[r²SCAN+U] trigonal RbFe(SO4)2 (space group P-3), at 300 K: lattice contribution to the thermal conductivity along a within one grain of size 100 nm = 1.8 W/m-K, κL along b in a single 100 nm grain = 1.8 W/m-K, single-grain lattice thermal conductivity κl (c axis, 100 nm grain) = 0.61 W/m-K
[r²SCAN] CuAlS2 (space group P-4m2): optical permittivity ε_opt = 5.94, ionic permittivity = 2.07, refr. index = 2.44, double refraction = 0.077, sub-bandgap reflectance = 0.175, high-frequency polarizability α∞ = 10.9 Å³ per formula unit; vs experiment: CuAlS2 (chalcopyrite, I-42d): refractive index 2.4
[LDA] tetragonal Al5Ni (space group P4/mmm) (remark: doubtful: it includes the strain energy of another functional's geometry): formation energy per atom = -0.22 eV per atom
[r²SCAN] amorphous Ta76Ni12Si12 (remark: a learned potential made the glass): DC electrical resistivity at room temperature in the Kubo–Greenwood formalism = 169 micro-ohm cm
[r²SCAN] tetragonal Mg2Ti2Zr (space group I4/mmm): lowest zone-center optical phonon frequency (negative if imaginary) = 122.4 cm-1
[r²SCAN] Zn5Ga2Al (space group Pbam): nearest-neighbour Zn–Ga distance = 2.76 Å, shortest Zn–Zn distance = 2.76 Å, nearest-neighbour Ga–Al distance = 2.79 Å
[r²SCAN] Ba2MoO5 (space group Pna21), at 300 K: frequency ω at which the normalized cumulative κL of 100 nm grains reaches 50% = 47 cm-1, frequency ω at which the normalized cumulative κL of 100 nm grains reaches 90% = 283 cm-1
[r²SCAN+rVV10] tetragonal Ta3S2 (space group I4/mmm): elongation of the crystal's equilibrium form = 1, ECS flatness = 5.14, fraction of the Wulff shape covered by the predominant {hkl} family = 72 %, mean surface energy of the equilibrium morphology = 0.65 J/m^2, formation energy of a 5 nm nanoparticle = -0.610 eV per atom, Wulff shape sphericity Ψ = 0.60
[r²SCAN+D4] monoclinic Ge2Te3 (space group C2): net magnetization = 0.00 μ_B/atom
[HSE06 + spin-orbit coupling] Ba2HfTe2S2 (space group I4/mmm), holes: (S²σ/τ)_max at room temperature = 3.9 ×10¹⁰ W/(m K² s), (S²σ/τ)_max at T = 600 K = 12 ×10¹⁰ W/(m K² s), (S²σ/τ)_max at T = 900 K = 21 ×10¹⁰ W/(m K² s)
[r²SCAN+U] trigonal Ba3Al2MoO8 (space group P-3m1): computed direct gap Eg^dir = 1.49 eV
[r²SCAN with HSE06 band edges] double perovskite calcium magnesium tungstate (remark: only lower bounds): p-type doping limit above the VBM = 1.89 eV, n-type doping limit (E_CBM − EF) = 0.00 eV